{"compound": "alpha-PbO2-type SnO2", "space_group": "Pbcn", "method": "PBEsol", "onset of strong absorption (10 per μm) [eV]": 3.409, "reflectance at 589 nm [%]": 15.38, "refractive index at 589 nm": 2.274, "extinction coefficient at 589 nm": 0.175, "refractive index at 193 nm": 2.248, "extinction coefficient at 193 nm": 0.741, "experiment": "SnO2 (P42/mnm): refractive index = 2 (at 589 nm)"}
{"compound": "tetragonal RbCuC2", "space_group": "P42/mmc, No. 131", "method": "mBJ", "onset of strong absorption (10 per μm) [eV]": 2.896, "reflectance at 589 nm [%]": 11.43, "refractive index at 589 nm": 2.022, "extinction coefficient at 589 nm": 0.000, "refractive index at 193 nm": 1.477, "extinction coefficient at 193 nm": 0.380}